DFT results

Cu2Ga2Te3S (C2, no. 5), holes; r2SCAN + spin-orbit coupling (remark: The undoped crystal's own electrons and holes change the coefficient by 10 μV/K or more up to 10¹⁸ per cm³ at 900 K, and the second set's often at heavier doping and lower temperature too. Those values hang on the gap, and on giving electrons and holes the same relaxation time. r2SCAN usually makes a gap too narrow. HSE06 gives these bands a gap of 1.36 eV); highest power factor over relaxation time (300 K) 6.9 ×10¹⁰ W/(m K² s); highest power factor over relaxation time (600 K) 26 ×10¹⁰ W/(m K² s); highest power factor over relaxation time (900 K) 50 ×10¹⁰ W/(m K² s)
rock-salt SrS (Fm-3m), holes; r2SCAN + spin-orbit coupling; highest power factor over relaxation time (300 K) 11 ×10¹⁰ W/(m K² s); highest power factor over relaxation time (600 K) 37 ×10¹⁰ W/(m K² s); highest power factor over relaxation time (900 K) 69 ×10¹⁰ W/(m K² s)
wolframite-type GaTaO4 (P2/c, no. 13), electrons; r2SCAN + spin-orbit coupling; highest power factor over relaxation time (300 K) 16 ×10¹⁰ W/(m K² s); highest power factor over relaxation time (600 K) 40 ×10¹⁰ W/(m K² s); highest power factor over relaxation time (900 K) 58 ×10¹⁰ W/(m K² s)
orthorhombic LaGaO3 (Pnma, no. 62), holes; HSE06 + spin-orbit coupling; highest power factor over relaxation time (300 K) 50 ×10¹⁰ W/(m K² s); highest power factor over relaxation time (600 K) 66 ×10¹⁰ W/(m K² s); highest power factor over relaxation time (900 K) 69 ×10¹⁰ W/(m K² s)